Computed values

Within r2SCAN, Ru<sub>4</sub>Ti<sub>3</sub>Si (R-3m, rhombohedral) is found to have a N(E<sub>F</sub>) of 0.049 per eV per atom.
Bi2InO6 (P321) was studied in r2SCAN, where its N(E<sub>F</sub>) equals 0.20 per eV per atom.
Within r2SCAN, ordered Ag<sub>2</sub>Te<sub>0.5</sub>S<sub>0.5</sub> (C2/c, monoclinic) is found to have a N(E<sub>F</sub>) of 0.009 per eV per atom.
Within r2SCAN, Y6SbAs2S3 (C2/m) is found to have a N(E<sub>F</sub>) of 0.33 per eV per atom.
AlNi<sub>4</sub>Ca<sub>2</sub>Si<sub>3</sub> (P-4m2, tetragonal) was studied in r2SCAN, where its N(E<sub>F</sub>) equals 0.59 per eV per atom.
Within r2SCAN, LaAlSi (I-4m2) is found to have a N(E<sub>F</sub>) of 0.17 per eV per atom.
In<sub>2</sub>LaCa<sub>3</sub> (Pmc2<sub>1</sub>, orthorhombic) was studied in r2SCAN, where its N(E<sub>F</sub>) equals 0.82 per eV per atom.
Zn<sub>3</sub>Hf (Cmcm, orthorhombic) was studied in r2SCAN, where its N(E<sub>F</sub>) equals 0.34 per eV per atom.
Within r2SCAN, ordered Mg<sub>0.5</sub>Zn<sub>0.5</sub> (Cmmm, orthorhombic) is found to have a N(E<sub>F</sub>) of 0.31 per eV per atom.
Y2SbSe (Pmmn) was studied in r²SCAN+rVV10, where its N(E<sub>F</sub>) equals 0.33 per eV per atom.
Within r2SCAN, Ir<sub>4</sub>MnSc<sub>3</sub> (P4/mmm, tetragonal) is found to have a N(E<sub>F</sub>) of 0.33 per eV per atom.
Y2Fe (I4/mmm) was studied in r²SCAN+rVV10, where its N(E<sub>F</sub>) equals 1.13 per eV per atom.
Within r2SCAN, FeV<sub>12</sub>Ge<sub>3</sub> (Pmmm, orthorhombic) is found to have a N(E<sub>F</sub>) of 0.99 per eV per atom.
W<sub>2</sub>Nb (P-3m1, trigonal) was studied in r2SCAN, where its N(E<sub>F</sub>) equals 0.41 per eV per atom.
Within r2SCAN, TiZr<sub>2</sub>As<sub>2</sub> (P4/mbm, tetragonal) is found to have a N(E<sub>F</sub>) of 0.36 per eV per atom.
Sr<sub>2</sub>Rh<sub>4</sub>GeBi<sub>3</sub> (P-4m2, tetragonal) was studied in r2SCAN, where its N(E<sub>F</sub>) equals 0.58 per eV per atom.
Within r2SCAN, Y<sub>6</sub>AsN<sub>2</sub>S<sub>2</sub> (C2/m, monoclinic) is found to have a N(E<sub>F</sub>) of 0.38 per eV per atom.
Within r2SCAN, Ga<sub>9</sub>Sc<sub>2</sub>Y (P4/mmm, tetragonal) is found to have a N(E<sub>F</sub>) of 0.41 per eV per atom.
Within r2SCAN, W<sub>8</sub>Ta<sub>2</sub>Ti (C2/m, monoclinic) is found to have a N(E<sub>F</sub>) of 0.49 per eV per atom.
Within r2SCAN, L21 MnRu<sub>2</sub>Ge is found to have a N(E<sub>F</sub>) of 0.52 per eV per atom.
Within r2SCAN, Zn<sub>11</sub>PdCa (C2/m, monoclinic) is found to have a N(E<sub>F</sub>) of 0.32 per eV per atom.
Rh<sub>5</sub>Tb<sub>8</sub>C<sub>12</sub> (C2/m, monoclinic) was studied in r2SCAN, where its N(E<sub>F</sub>) equals 0.21 per eV per atom.
Ag<sub>4</sub>NiY<sub>5</sub> (P4/mmm, tetragonal) was studied in r2SCAN, where its N(E<sub>F</sub>) equals 0.63 per eV per atom.
Within r2SCAN, ordered ScHf<sub>0.5</sub>Zr<sub>0.5</sub> (R3m, rhombohedral) is found to have a N(E<sub>F</sub>) of 1.22 per eV per atom.